## Li3Ag3Sn2 (R3m)
r²SCAN results
conventional cell volume (hexagonal axes, Z = 3): 427.2 Å³
volume per atom: 17.80 Å³

## RaSrWO5 (Pnma)
r²SCAN results
conventional cell volume (Z = 4): 475.5 Å³
volume per atom: 14.86 Å³

## TaW4 (R-3m)
HSE results
unit cell volume (hexagonal axes, 15 atoms): 242.4 Å³

## Au5Cu4Ge (#123)
r²SCAN results
unit cell volume (10 atoms): 152.4 Å³

## CsKLaBiSe4 (#10)
r²SCAN results
cell volume V (8 atoms): 271.7 Å³
volume per atom: 33.96 Å³

## MoSnS4 (#82)
GGA-PBEsol results
remark: doubtful: two programs disagree under PBEsol
unit cell volume (12 atoms): 326.1 Å³
volume per atom: 27.17 Å³

## pyrite-type zinc peroxide
GGA-PBEsol results
cell volume (Z = 4): 116.0 Å³

## ScAuAl (P-62m)
r²SCAN results
volume of the conventional unit cell: 165.2 Å³
number of atoms in the cell: 9
volume per atom: 18.36 Å³

## Sr2Ge2Si (#132)
r²SCAN results
cell volume V (20 atoms): 559.0 Å³
volume per atom: 27.95 Å³

## YHfNO2 (#24)
GGA-PBEsol results
unit cell volume (Z = 4): 256.2 Å³

## NaInTe2 (#140)
r²SCAN results
conventional cell volume: 509.3 Å³
number of formula units Z: 4
volume per atom: 31.83 Å³

## RhNiAl2 (#123)
GGA-PBEsol results
unit cell volume (Z = 1): 49.90 Å³

## Ag18NiN6Se5O18 (#143)
r²SCAN results
unit-cell volume (Z = 1): 699.4 Å³

## Bi2ScO6 (#150)
r²SCAN results
unit cell volume (Z = 3): 362.6 Å³
volume per atom: 13.43 Å³

## Heusler TiNi2Ga
GGA-PBEsol results
cell volume V (Z = 4): 196.0 Å³
volume per atom: 12.25 Å³

## NOClF4 (#108)
DFT-LDA results
unit cell volume (Z = 4): 344.1 Å³
volume per atom: 12.29 Å³

## zinc germanium nitride (#160)
GGA-PBE results
unit cell volume (hexagonal axes): 143.4 Å³
number of atoms in the cell: 12

## oxygen (#92)
rVV10 results
remark: doubtful
unit cell volume: 141.0 Å³
number of atoms in the cell: 8

## Ag2AlCrO4 (#164)
r2SCAN+U results
unit-cell volume (Z = 1): 91.76 Å³

## In4Se3S (#156)
PBE+D3(BJ) results
unit cell volume: 228.6 Å³
number of formula units Z: 1
volume per atom: 28.57 Å³

## MnIr4 (#87)
r²SCAN results
remark: not the ground state
unit cell volume (10 atoms): 140.5 Å³

## cadmium oxide (#225)
r2SCAN0 results
unit cell volume: 102.2 Å³
number of formula units Z: 4
volume per atom: 12.77 Å³

## Ca2Pd4Sn3Ge (P-4m2)
r²SCAN results
volume of the unit cell (10 atoms): 215.2 Å³

## Rb3AgAu2Bi2 (#12)
r2SCAN+rVV10 results
unit cell volume (16 atoms): 531.4 Å³

## VCr5Si2 (#115)
r²SCAN results
unit cell volume: 92.56 Å³
number of formula units Z: 1

## Ga2AlSb3 (#25)
PET-OMAD-S (machine-learned potential) results
cell volume V (12 atoms): 344.7 Å³
volume per atom: 28.72 Å³

## Ta8Pb (#139)
r²SCAN results
volume of the conventional unit cell: 336.4 Å³
number of atoms in the cell: 18

## Sr2PtH4 (#139)
GGA-PBEsol results
cell volume: 217.4 Å³
number of atoms in the cell: 14

## HgTi2OTe2 (P4/mmm)
r²SCAN results
unit-cell volume: 149.2 Å³
number of atoms in the cell: 6

## ScAl3C3 (#194)
r²SCAN results
unit cell volume: 162.1 Å³
number of formula units Z: 2

## AlB3N2As2 (P3m1)
GFN1-xTB (tight binding) results
unit cell volume: 98.36 Å³
number of formula units Z: 1

## Rh2In3Sn (#42)
r²SCAN results
volume of the conventional unit cell (Z = 4): 475.9 Å³
volume per atom: 19.83 Å³